formula, space group, functional, μ_Pu [μ_B]
Na3Bi2PuTe6, C2/m, r²SCAN+rVV10, 4.97